We ran r2SCAN+D4 on CaAl4O7 (space group C2/c) and found that its volume of the conventional unit cell (Z = 4) is 591.5 Å³ and its volume per atom is 12.32 Å³.
When Bi4NO4Br (space group C2/m) is calculated with DFT (PBE), the volume of the conventional unit cell is 395.3 Å³, the number of atoms in the cell is 20 and the volume per atom is 19.76 Å³.
When TaPt2Si3 (space group Pmc21) is calculated with DFT (r2SCAN), the volume of the conventional unit cell (Z = 2) is 183.3 Å³.
We ran DFT (PBEsol) on NaHfAl4 (space group Pm) and found that its volume of the conventional unit cell is 112.4 Å³, its number of formula units Z is 1 and its volume per atom is 18.73 Å³.
We ran r2SCAN+rVV10 on K2SnBi (space group Pbcm) and found that its volume of the conventional unit cell (Z = 4) is 582.2 Å³.
We ran optB86b-vdW on TlSbO3 (space group P-31c) and found that its volume of the conventional unit cell (Z = 4) is 357.0 Å³.
We ran DFT (r2SCAN) on Zn3MnS4 (space group P3m1) and found that its volume of the conventional unit cell (8 atoms) is 160.4 Å³ and its volume per atom is 20.05 Å³.
We ran vdW-DF3-opt2 on MgGeO2 (space group I4mm) and found that its volume of the conventional unit cell (Z = 2) is 119.8 Å³ and its volume per atom is 14.98 Å³.
When rock salt GaAs (space group Fm-3m) is calculated with PET-OMAD-S (machine-learned potential), the volume of the conventional unit cell is 149.4 Å³, the number of atoms in the cell is 8 and the volume per atom is 18.68 Å³.
We ran DFT (r2SCAN) on Ta6MoW4Ru (space group Imm2) and found that its volume of the conventional unit cell is 397.8 Å³ and its number of atoms in the cell is 24.
When ordered CsCaSb0.5As0.5 (space group P4mm) is calculated with DFT-LDA, the volume of the conventional unit cell (6 atoms) is 222.9 Å³.
We ran DFT (r2SCAN) on Sr2Mg3O5 (space group C2/m) and found that its volume of the conventional unit cell (40 atoms) is 513.2 Å³.